Within r²SCAN, La4Rh12B3As (space group Im-3m) is found to have an unscreened Drude plasma frequency ħω_p of 3.03 eV, a position of the lowest plasmon resonance of 12.50 eV, an absorptance averaged over the solar spectrum in the opaque limit of 49 %, a T_vis of a 10 nm film of 22 % and an average interband ε₂ between 800 and 2500 nm of 17. Sc2ZrPdO (space group P4/mmm) was studied in r²SCAN, where its unscreened Drude plasma frequency ħω_p equals 3.81 eV, its position of the lowest plasmon resonance equals 13.25 eV, its absorptance averaged over the solar spectrum in the opaque limit equals 46 %, its T_vis of a 10 nm film equals 26 %, its spectral extent of optical hyperbolicity equals 0.00 eV and its average interband ε₂ between 800 and 2500 nm equals 26.